Simulation summary

[HSE06 + spin-orbit coupling] Sr2TiSnO6 in #12, hole-type charge carriers: S (900 K, doping 1e+18 cm⁻³) = 834 uV/K, S (900 K, doping 1e+19 cm⁻³) = 636 uV/K, S (900 K, doping 1e+20 cm⁻³) = 438 uV/K, S (900 K, doping 1e+21 cm⁻³) = 244 uV/K
[r2SCAN + spin-orbit coupling] SrIn2P2 in #194, electron transport (remark: The undoped crystal's own electrons and holes change the coefficient by 10 μV/K or more up to 10¹⁸ per cm³ at 900 K, and the second set's often at heavier doping and lower temperature too. Those values hang on the gap, and on giving electrons and holes the same relaxation time. r2SCAN usually makes a gap too narrow. HSE06 gives these bands a gap of 1.03 eV): S (900 K, doping 1e+18 cm⁻³) = -601 uV/K, S (900 K, doping 1e+19 cm⁻³) = -454 uV/K, S (900 K, doping 1e+20 cm⁻³) = -287 uV/K, S (900 K, doping 1e+21 cm⁻³) = -133 uV/K
[HSE06 + spin-orbit coupling] tetragonal BaO2 in I4/mmm, electrons: S (900 K, doping 1e+18 cm⁻³) = -580 uV/K, S (900 K, doping 1e+19 cm⁻³) = -382 uV/K, S (900 K, doping 1e+20 cm⁻³) = -194 uV/K
[HSE06 + spin-orbit coupling] SrP2O6 in #14, electron transport: S (900 K, doping 1e+18 cm⁻³) = -551 uV/K, S (900 K, doping 1e+19 cm⁻³) = -354 uV/K, S (900 K, doping 1e+20 cm⁻³) = -171 uV/K
[HSE06 + spin-orbit coupling] Ca4SbPO in I4mm, electrons: S (900 K, doping 1e+18 cm⁻³) = -514 uV/K, S (900 K, doping 1e+19 cm⁻³) = -319 uV/K, S (900 K, doping 1e+20 cm⁻³) = -150 uV/K
[r2SCAN + spin-orbit coupling] IrSb2 in #14, hole-type charge carriers (remark: The undoped crystal's own electrons and holes change the coefficient by 10 μV/K or more up to 10¹⁸ per cm³ at 600 K and up to 10¹⁹ at 900 K, and the second set's often at heavier doping and lower temperature too. Those values hang on the gap, and on giving electrons and holes the same relaxation time. HSE06 gives these bands a gap of 0.81 eV): S (900 K, doping 1e+18 cm⁻³) = 141 uV/K, S (900 K, doping 1e+19 cm⁻³) = 293 uV/K, S (900 K, doping 1e+20 cm⁻³) = 286 uV/K, S (900 K, doping 1e+21 cm⁻³) = 124 uV/K
[HSE06 + spin-orbit coupling] AlF3 in #63, electron transport: S (900 K, doping 1e+18 cm⁻³) = -566 uV/K, S (900 K, doping 1e+19 cm⁻³) = -369 uV/K, S (900 K, doping 1e+20 cm⁻³) = -182 uV/K
[r2SCAN + spin-orbit coupling] SrCaSb in #139, electron transport (remark: The undoped crystal's own electrons and holes change the coefficient by 10 μV/K or more up to 10¹⁸ per cm³ at 300 K, up to 10¹⁹ at 600 K and up to 10²⁰ at 900 K, and the second set's often at heavier doping and lower temperature too. Those values hang on the gap, and on giving electrons and holes the same relaxation time. r2SCAN usually makes a gap too narrow): S (900 K, doping 1e+18 cm⁻³) = -200 uV/K, S (900 K, doping 1e+19 cm⁻³) = -208 uV/K, S (900 K, doping 1e+20 cm⁻³) = -242 uV/K, S (900 K, doping 1e+21 cm⁻³) = -125 uV/K
[r2SCAN + spin-orbit coupling] Rb2Au3Tl in #51, hole-type charge carriers (remark: The undoped crystal's own electrons and holes change the coefficient by 10 μV/K or more up to 10²⁰ per cm³ at 300 K, up to 10²⁰ at 600 K and up to 10²¹ at 900 K, and the second set's often at heavier doping and lower temperature too. Those values, of which some even have their sign reversed, hang on the overlap, and on giving electrons and holes the same relaxation time. r2SCAN can close a real gap. HSE06 gives these bands no gap): S (900 K, doping 1e+18 cm⁻³) = -14 uV/K, S (900 K, doping 1e+19 cm⁻³) = -13 uV/K, S (900 K, doping 1e+20 cm⁻³) = -8 uV/K, S (900 K, doping 1e+21 cm⁻³) = 23 uV/K
[HSE06 + spin-orbit coupling] NaCuTe in P4/nmm, electrons: S (900 K, doping 1e+18 cm⁻³) = -404 uV/K, S (900 K, doping 1e+19 cm⁻³) = -220 uV/K, S (900 K, doping 1e+20 cm⁻³) = -121 uV/K
[HSE06 + spin-orbit coupling] Y2O2(CN2) in #164, hole-type charge carriers: S (900 K, doping 1e+18 cm⁻³) = 834 uV/K, S (900 K, doping 1e+19 cm⁻³) = 635 uV/K, S (900 K, doping 1e+20 cm⁻³) = 437 uV/K, S (900 K, doping 1e+21 cm⁻³) = 239 uV/K
[HSE06 + spin-orbit coupling] ordered CdTe0.2S0.8 in #160, hole-type charge carriers: S (900 K, doping 1e+18 cm⁻³) = -61 uV/K, S (900 K, doping 1e+19 cm⁻³) = 197 uV/K, S (900 K, doping 1e+20 cm⁻³) = 110 uV/K
[r2SCAN + spin-orbit coupling] GaSbO4 in #65, hole-type charge carriers: S (900 K, doping 1e+18 cm⁻³) = 699 uV/K, S (900 K, doping 1e+19 cm⁻³) = 501 uV/K, S (900 K, doping 1e+20 cm⁻³) = 306 uV/K, S (900 K, doping 1e+21 cm⁻³) = 139 uV/K
[HSE06 + spin-orbit coupling] In2AlSb3 in #119, hole-type charge carriers: S (900 K, doping 1e+18 cm⁻³) = 499 uV/K, S (900 K, doping 1e+19 cm⁻³) = 371 uV/K, S (900 K, doping 1e+20 cm⁻³) = 192 uV/K, S (900 K, doping 1e+21 cm⁻³) = 70 uV/K
[HSE06 + spin-orbit coupling] MoSeS in P-3m1, holes: S (900 K, doping 1e+18 cm⁻³) = 597 uV/K, S (900 K, doping 1e+19 cm⁻³) = 412 uV/K, S (900 K, doping 1e+20 cm⁻³) = 218 uV/K, S (900 K, doping 1e+21 cm⁻³) = 74 uV/K
[r2SCAN + spin-orbit coupling] CaSnO3 in #74, electron transport: S (900 K, doping 1e+18 cm⁻³) = -515 uV/K, S (900 K, doping 1e+19 cm⁻³) = -318 uV/K, S (900 K, doping 1e+20 cm⁻³) = -141 uV/K